First-principles data

| Formula | Space group | Functional | Magnetic moment [μB per atom] |
|---|---|---|---|
| NiPd2Cu6 | C2/m | r²SCAN | 0.0 |
| C3Ge2N3V8 | P-3m1, No. 164 | r²SCAN | 0.0 |
| Fe11O24Ti5 | P1, No. 1 | r2SCAN+U | 0.5 |
| AgCl6MnTl2 | I4/m, No. 87 | r2SCAN+U+rVV10 | 0.4 |
| CeKTe4 | P4/nbm, No. 125 | r2SCAN+rVV10 | 0.2 |
| Ra2Sn | Pnma, No. 62 | r²SCAN | 0.0 |
| AcCoCsO4 | P21/m, No. 11 | r2SCAN+U | 0.0 |
| C6H10GdN3O11P2 | C2/c, No. 15 | r2SCAN+rVV10 | 0.2 |
| Al4Sb3As | P63mc | r2SCAN+rVV10 | 0.0 |
| MnO6TaV | P-31c, No. 163 | r2SCAN+U | 0.0 |
| AuPdTiZr | P4mm, No. 99 | r²SCAN | 0.0 |
| CrO6ReSr | P312, No. 149 | r2SCAN+U | 0.0 |